First-principles data

compound & space group & method & density of states within about 0.2 eV of the Fermi level [states/eV per atom] & spin polarisation near the Fermi level [%] & largest spin moment on one atom [μB] \\
\hline
CaMgCo2Si2 & P-3m1 & TPSS & 0.491 & -6.18 & 0.447 \\